Compound, Space group, Case, Functional, Result
gurimite (Ba3V2O8), -, "Ba(3d) photoemission peak, reference: barium, in space group 229", r2SCAN, core-level binding energy referenced to the VBM 777.81 eV; core-electron binding energy shift (ΔCEBE) -2.69 eV; initial-state shift -4.72 eV; final-state contribution to the core-level shift 2.04 eV
ilmenite NiTiO3, "R-3, rhombohedral", "Ni(2p) photoemission peak, reference: NiAl, in space group 221", r2SCAN, core-level binding energy referenced to the VBM 853.29 eV; core-electron binding energy shift (ΔCEBE) 0.49 eV; initial-state shift -0.80 eV; final-state contribution to the core-level shift 1.29 eV
MgVO3, "Cmcm, orthorhombic", O(1s) photoemission peak, HSE06, core-level binding energy referenced to the VBM 528.16 eV
CuAu-ordered Ga2SbAs, "P-4m2, tetragonal", Sb(3d5/2) photoemission peak, HSE06, core-level binding energy referenced to the VBM 524.85 eV
Sr2FeO3Br, "P4/nmm, tetragonal", Fe(2p3/2) photoemission peak, r2SCAN+U, core-level binding energy referenced to the VBM 711.22 eV
La3NbO7, Cmcm, "O 1s core level, reference: IrO2, in space group 136", r2SCAN, core-level binding energy referenced to the VBM 527.53 eV; core-electron binding energy shift (ΔCEBE) -2.47 eV; initial-state shift -3.69 eV; final-state contribution to the core-level shift 1.22 eV
Ga3AlO6, P-1, Ga 2p3/2 core level, HSE06, core-level binding energy referenced to the VBM 1112.02 eV
trigonal GeSb4Te7, -, Ge(3d5/2) photoemission peak, HSE06, core-level binding energy referenced to the VBM 29.50 eV
Ga3AlP4, "I-42m, tetragonal", Ga(2p3/2) photoemission peak, HSE06, core-level binding energy referenced to the VBM 1113.35 eV
Lu2O3, Ia-3, "O 1s core level, reference: IrO2, in space group 136", r2SCAN, core-level binding energy referenced to the VBM 528.05 eV; core-electron binding energy shift (ΔCEBE) -1.95 eV; initial-state shift -3.69 eV; final-state contribution to the core-level shift 1.74 eV
chalcopyrite CdSiAs2, -, "As(3d) photoemission peak, reference: arsenic, in space group 166", r2SCAN, core-level binding energy referenced to the VBM 40.42 eV; core-electron binding energy shift (ΔCEBE) -1.28 eV; initial-state shift -1.58 eV; final-state contribution to the core-level shift 0.30 eV
Mg2PN3, Cmc21, "Mg 2p core level, reference: magnesium, in space group 194", r2SCAN, core-level binding energy referenced to the VBM 48.84 eV; core-electron binding energy shift (ΔCEBE) -0.66 eV; initial-state shift -2.52 eV; final-state contribution to the core-level shift 1.86 eV
2H-WSe2, -, Se(3d5/2) photoemission peak, HSE06, core-level binding energy referenced to the VBM 53.52 eV
Sr2Ti6O13, "C2/m, monoclinic", "Sr(3d) photoemission peak, reference: strontium, in space group 225", r2SCAN, core-level binding energy referenced to the VBM 134.93 eV; core-electron binding energy shift (ΔCEBE) 0.73 eV; initial-state shift -0.91 eV; final-state contribution to the core-level shift 1.64 eV
BaTiO3, "Amm2, orthorhombic", Ba(3d5/2) photoemission peak, HSE06, core-level binding energy referenced to the VBM 772.47 eV
Ca3TaN3, "Cmcm, orthorhombic", Ta(4f7/2) photoemission peak, HSE06, core-level binding energy referenced to the VBM 22.30 eV
C8H8CuN6O4, "P21/c, monoclinic", O(1s) photoemission peak, HSE06, core-level binding energy referenced to the VBM 530.64 eV